[PET-OMat-S (machine-learned potential)] Ti3MoCu2 (space group P-3m1): unit cell volume (6 atoms) = 89.27 Å³, volume per atom = 14.88 Å³
[r2SCAN+rVV10] Ba2InBiSb (space group P21/m, monoclinic): unit-cell volume (Z = 2) = 391.8 Å³, volume per atom = 39.18 Å³
[HSE03] PdCu2Cd2 (space group R-3m, rhombohedral): volume of the unit cell (hexagonal axes, Z = 3) = 241.1 Å³
[r2SCAN+rVV10] BaIr (space group R-3m, rhombohedral): unit cell volume (hexagonal axes) = 426.6 Å³, number of formula units Z = 6
[PBEsol] TaMnIrRh (space group I-4m2): unit cell volume (Z = 2) = 113.4 Å³
[PBE] AgCu7O4 (space group C2/m, monoclinic): cell volume V = 331.4 Å³, number of formula units Z = 2, volume per atom = 13.81 Å³
[PET-OMAD-S (machine-learned potential)] GeSiO4 (space group P21/c, monoclinic): cell volume V = 103.3 Å³, number of atoms in the cell = 12
[r2SCAN+rVV10] ZrZnBi2 (space group Pmmn, orthorhombic): cell volume V (Z = 2) = 190.9 Å³
[r²SCAN] Lu4CO3 (space group Cmmm): unit-cell volume = 213.6 Å³, number of atoms in the cell = 16
[PBEsol] Rb2CrF5 (space group P4/mmm, tetragonal): unit-cell volume (8 atoms) = 148.3 Å³, volume per atom = 18.54 Å³
[r²SCAN] CrNi2Al (space group P4/mmm, tetragonal): unit-cell volume = 48.34 Å³, number of atoms in the cell = 4
[HISS] BiGa2Al3As6 (space group P3m1, trigonal): unit cell volume (Z = 1) = 293.1 Å³
[PET-OMat-S (machine-learned potential)] ScInN2 (space group Cm, monoclinic): volume of the unit cell (24 atoms) = 294.8 Å³, volume per atom = 12.28 Å³
[LDA] WSi5C6 (space group P3m1, trigonal): cell volume = 127.5 Å³, number of formula units Z = 1
[r²SCAN] BaAg8Zn4 (space group I4/mmm, tetragonal): volume of the conventional unit cell (Z = 2) = 478.9 Å³
[PET-MAD-S 1.6+D3(BJ) (machine-learned potential)] Ba2HfPbO6 (space group P4/mmm): unit-cell volume = 150.6 Å³, number of formula units Z = 1
[r²SCAN] BaGaPbH (space group P3m1, trigonal): unit cell volume = 101.0 Å³, number of formula units Z = 1, volume per atom = 25.24 Å³
[HSE06+D3(BJ)] HfW2S6 (space group P-31m): unit cell volume = 158.7 Å³, number of formula units Z = 1
[rev-vdW-DF2] Sb4AsPTeS3 (space group Cm, monoclinic): conventional cell volume (Z = 2) = 509.3 Å³
[PBEsol] BaAlGeH (space group P3m1): cell volume = 82.58 Å³, number of atoms in the cell = 4, volume per atom = 20.65 Å³
[rigid-ion Morse (force field)] BaSrTiSnO6 (space group Pmmm, orthorhombic): cell volume V = 130.8 Å³, number of atoms in the cell = 10
[rev-vdW-DF2] L12-ordered CoPt3: unit cell volume (4 atoms) = 57.76 Å³
[MACE-MPA-0 (machine-learned potential)] CdCuS2 (space group P3m1, trigonal): unit cell volume (4 atoms) = 86.80 Å³
[LDA] MnFeGe (space group Pmmn, orthorhombic): unit cell volume = 72.44 Å³, number of formula units Z = 2